First-principles data

When the tetragonal MnF₂(100)/rhombohedral AgScO₂(011̄2) heterointerface is calculated with r2SCAN+rVV10 with HSE06 band edges, the valence-band offset (MnF₂ minus AgScO₂) is -0.60 eV and the conduction-band offset (MnF₂ minus AgScO₂) is 0.69 eV.

We ran r2SCAN shifted to the HSE06 gap on Li2Ba2Pb7(P4O13)2(P2O7)2 (space group P-1) and found that its long-wavelength limit of the optical refractive index n_∞ is 1.78, its optical permittivity ε_opt is 3.18, its n(589 nm) is 1.81, its optical anisotropy Δn in the long-wavelength limit is 0.015, its birefringence value (Δn) at λ = 589 nm is 0.016 and its V_d is 44.

When an Y₆P₅Se(0 1 0) slab (space group C2/m) (Y₂P₂ termination above Y₂P₂) is calculated with r²SCAN, the WF is 3.5 eV.

We ran r²SCAN on Y3Pt4Al2 (space group C2/m) and found that its real part of the dielectric constant at a wavelength of 633 nm is -4.5 and its imaginary part of the relative permittivity at 633 nm is 12.

We ran HSE06 on a neutral Ti-on-Ni antisite defect (Ti_Ni) in AlNiRuTi (space group F4̄3m) (supercell of 32 atoms) and found that its near-Fermi-level density of states (DOS, window half-width ≈ 0.4 eV) is 0.473 states/eV per atom.

We ran r²SCAN on ThReB4 (space group Cmmm) and found that its G is 196 GPa, its Young's modulus E is 465 GPa, its Poisson's ratio is 0.18, its D_calc is 11.5 g/cm³, its bulk modulus B is 245 GPa and its universal anisotropy is 0.06.

We ran r2SCAN+rVV10 on CeLa₂Rb₃S₆ (space group C2/m) and found that its local magnetic moment on Ce is 0.99 Bohr magnetons.

We ran r²SCAN on Sr12Au5In (space group Immm) and found that its average net Bader charge per Sr atom is 1.01 e, its average net Bader charge per Au atom is -1.89 e and its average net Bader charge per In atom is -2.75 e.

When V₃Ta₂P₂ (space group C2/m) is calculated with r²SCAN, the density of states at the Fermi level is 0.74 per eV per atom.

When the cubic AgI(110)/monoclinic Ag₂SiS₃(001) heterointerface, lattice match 2 is calculated with r2SCAN+rVV10 with HSE06 band edges, the valence-band offset (AgI minus Ag₂SiS₃) is 0.261 eV and the conduction-band offset (AgI minus Ag₂SiS₃) is 0.0291 eV.

When the cubic SrF₂(110)/tetragonal CuGaSe₂(110) heterointerface is calculated with r2SCAN+rVV10 with HSE06 band edges, the valence-band offset (SrF₂ minus CuGaSe₂) is -5.09 eV and the conduction-band offset (SrF₂ minus CuGaSe₂) is 2.62 eV.

When Ni₅Ca₆LiN₆ (space group P2/m) is calculated with r²SCAN, the net magnetic moment μ is 0.0 Bohr magnetons per atom.

When KCa12Si4O18(SO4)2F (space group R-3m) is calculated with r2SCAN shifted to the HSE06 gap, the ordinary refractive index at 589 nm is 1.69 and the n_c(589 nm) is 1.67.

When BaZnSi (space group P63/mmc) is calculated with r²SCAN, the average on-site IFC (Ba) is 55 N/m, the average on-site IFC (Zn) is 75 N/m and the average on-site IFC (Si) is 88 N/m.

When ScLi₃O₃ (space group R3̄) is calculated with r2SCAN+rVV10, the compression modulus is 113 GPa.

When AuLa₂ (space group Pnma) is calculated with WC, the near-Fermi-level density of states (DOS, window half-width ≈ 0.4 eV) is 1.043 states/eV per atom.

We ran r2SCAN+rVV10 on CsPaTe2 (space group R-3m) and found that its net magnetic moment μ is 0.0 Bohr magnetons per atom.

When CdHg₂Te₂S (space group Cmc2₁) (for T = 300 K) is calculated with r2SCAN+rVV10, the wavenumber below which vibrational modes carry 50% of the heat current is 27 1/cm and the wavenumber below which vibrational modes carry 90% of the heat current is 78 1/cm.

When ZnGaAl (space group I4mm) is calculated with r²SCAN, the position of the reflectivity dip is 730 nm and the reflectance at the dip is 84 %.

When the tetragonal AgGaSe₂(103)/tetragonal AgInS₂(103) heterointerface, lattice match 4 is calculated with r2SCAN+rVV10 (remark: not checked against measurements), the valence-band offset (AgGaSe₂ minus AgInS₂) is 0.26 eV and the conduction-band offset (AgGaSe₂ minus AgInS₂) is 0.29 eV.

We ran r2SCAN with HSE06 band edges on La incorporated on the Ca sublattice (La_Ca) in minrecordite (CaZnC₂O₆) and found that its (1+/1-) CTL above the VBM is 5.06 eV and its (1+/1-) CTL below the CBM is 1.12 eV.

We ran HSE06 on an Ag self-interstitial (Agᵢ) in chalcopyrite silver indium ditelluride and found that its (1+/0) CTL above the VBM is 0.99 eV and its (1+/0) CTL below the CBM is 0.00 eV.

We ran PBEsol on As₃Se₂ (space group R3̄m) and found that its lowest ω_opt(Γ) (< 0 if imaginary) is 48.54 1/cm.

When Co (hexagonal, P63/mmc) is measured, the saturation magnetisation is 1.759 T. When dhcp cobalt metal is calculated with r²SCAN, the J_s is 1.94 T and the spin polarisation P(E_F) is -59 %.